At the r2SCAN+D3(BJ) level, C3H6NSb (C2/c, #15) (at a pressure of 3 GPa) shows a lowest optical phonon frequency at Γ (imaginary shown as negative) of 38.69 1/cm.